* Hg4 S1 Se3 (#25): HSE unit cell volume 228.6 Å³, number of formula units Z 1, volume per atom 28.57 Å³
* Co4 Mn2 Pd1 (#160): GGA-PBEsol unit cell volume (hexagonal axes) 231.5 Å³, number of atoms in the cell 21, volume per atom 11.02 Å³